DFT results

r2SCAN predicts that the lithium iridium oxide LiIrO$_{3}$ (Pmma, #51) has a volume of the conventional unit cell of 103.0 Å³ and a number of atoms in the cell of 10. HSE06 predicts that the Pt-Ni-Ag compound Pt$_{2}$NiAg$_{3}$ (C2/m, #12) has a unit cell volume (12 atoms) of 184.7 Å³ and a volume per atom of 15.39 Å³. PET-MAD-S 1.6 (machine-learned potential) predicts that Ca3GeF2 (Cmcm) has a cell volume of 518.3 Å³ and a number of atoms in the cell of 24. r2SCAN predicts that the zinc nickel ruthenium oxide Zn$_{2}$Ni$_{3}$RuO$_{8}$ (R-3m, #166) has a volume of the conventional unit cell (hexagonal axes, 42 atoms) of 433.4 Å³ and a volume per atom of 10.32 Å³. PBEsol gives TaIrCoNi (I-4m2) a cell volume (Z = 2) of 103.8 Å³. r2SCAN+D3(BJ) gives Hf$_{3}$TiN$_{4}$Br$_{4}$ (Pm, #6) a cell volume (12 atoms) of 213.6 Å³ and a volume per atom of 17.80 Å³. r2SCAN gives Ag3AsO4 (P-43n) a unit-cell volume of 231.4 Å³ and a number of formula units Z of 2. r2SCAN gives the indium titanium nitride In$_{2}$Ti$_{4}$N$_{3}$ (P-3m1, #164) a unit cell volume (9 atoms) of 117.6 Å³. PBEsol gives GaAl$_{3}$PSb$_{3}$ (Pm, #6) a unit cell volume of 213.3 Å³ and a number of formula units Z of 1. r2SCAN+D3(BJ)-ATM gives the Hf-Ti-V compound HfTiV$_{4}$ (F-43m, #216) a unit cell volume of 367.5 Å³ and a number of formula units Z of 4. r2SCAN gives Li2SiTe3 (Imm2) a unit cell volume (Z = 2) of 354.0 Å³. PBEsol gives B3 beryllium sulfide a cell volume (8 atoms) of 113.4 Å³ and a volume per atom of 14.18 Å³. r2SCAN gives P$_{2}$S (Imm2, #44) a cell volume V (Z = 8) of 595.9 Å³ and a volume per atom of 24.83 Å³. PET-MAD-S 1.6 (machine-learned potential) gives orthorhombic MgSiN2 (Pna21) a volume of the conventional unit cell of 169.8 Å³ and a number of formula units Z of 4. r2SCANh gives In2AlP3 (Imm2) a unit cell volume (Z = 2) of 284.2 Å³. r2SCAN+rVV10 gives CuIn$_{2}$PSe$_{2}$ (I-4m2, #119) a cell volume (12 atoms) of 295.8 Å³. HSE06 predicts that the thorium antimonide Th$_{3}$Sb$_{4}$ (I-43d, #220) has a unit-cell volume of 832.7 Å³ and a number of formula units Z of 4. r2SCAN gives K2Zn3S4 (Ibam) a cell volume V (Z = 4) of 820.1 Å³. PBEsol predicts that LiScO2 (R-3m) has a volume of the unit cell (hexagonal axes) of 148.8 Å³ and a number of atoms in the cell of 12. r2SCAN gives the zinc aluminum nitride ZnAlN (R3m, #160) a conventional cell volume (hexagonal axes, Z = 12) of 454.3 Å³. LDA predicts that B$_{2}$NSb (P-6m2, #187) has a unit cell volume of 59.44 Å³, a number of atoms in the cell of 4 and a volume per atom of 14.86 Å³. LDA predicts that NbW3S8 (P-6m2) has a unit cell volume of 205.6 Å³, a number of atoms in the cell of 12 and a volume per atom of 17.13 Å³. HSE06 predicts that KNbF$_{6}$ (potassium hexafluoroniobate) (Fm-3m, #225) has a unit-cell volume (Z = 4) of 759.2 Å³ and a volume per atom of 23.72 Å³. r2SCAN+U gives CrVO$_{2}$ClF (I4/m, #87) a cell volume V (48 atoms) of 679.7 Å³. r2SCAN+rVV10 predicts that Ba$_{3}$CaP$_{2}$Cl$_{2}$ (Cm, #8) has a unit-cell volume (16 atoms) of 517.3 Å³. PBEsol predicts that Ca$_{2}$GaGeAs (P2$_{1}$/m, #11) has a unit-cell volume (Z = 2) of 248.7 Å³. PET-OMat-S (machine-learned potential) predicts that L12 ZrIr3 (Pm-3m) has a volume of the conventional unit cell (4 atoms) of 62.91 Å³. LDA predicts that CsRbK4Cl6 (C2/m) has a volume of the conventional unit cell (Z = 2) of 721.6 Å³ and a volume per atom of 30.07 Å³. PET-OMat-S (machine-learned potential) gives MgHg$_{3}$SeTe$_{3}$ (R3m, #160) a volume of the unit cell (hexagonal axes) of 834.3 Å³ and a number of formula units Z of 3. r2SCAN+U+rVV10 predicts that V$_{3}$OF$_{11}$ (P1, #1) has a unit cell volume of 179.1 Å³, a number of atoms in the cell of 15 and a volume per atom of 11.94 Å³. LDA predicts that B2 AlRu (Pm-3m) has a unit cell volume of 25.83 Å³ and a number of atoms in the cell of 2. r2SCAN gives La2PtSi2 (Immm) a volume of the conventional unit cell of 230.9 Å³, a number of formula units Z of 2 and a volume per atom of 23.09 Å³.